Simulation summary

Co3Si (Pm-3m), NSP calculation by MS1 -> calculated energy gap 0.0 eV [experimental value: Co3Si (phase not stated): band gap 0 eV (metallic, no gap)]
α-BeO, +1.8% shear, axes [0001] and [1-100] by GLLB-SC -> calculated energy gap 11.3 eV [experimental value: unstrained BeO (P63mc): band gap 10.6 eV]
Be2Si2Bi3Sb (C2) by DFT-r2SCAN -> calculated energy gap 0.4 eV
Ag2SrGeS4 (Pmn21) by r2SCAN+rVV10 -> calculated energy gap 1.7 eV [experimental value: Ag2SrGeS4 (tetragonal): band gap 1.73 eV]